Calculations on Ti₄CuInC₂ (P-6m2) with r2SCAN meta-GGA yield an interband ε2 (0.5 eV) of 48, an interband ε2 (0.75 eV) of 42, an interband ε2 (1 eV) of 31, an interband ε2 (1.25 eV) of 23, an interband ε2 (1.5 eV) of 19 and an interband ε2 (2 eV) of 15. With r2SCAN meta-GGA, we obtain for YSc₂InC (P4/mmm) an interband ε2 (3 eV) of 11 and an interband ε2 (5 eV) of 6.9.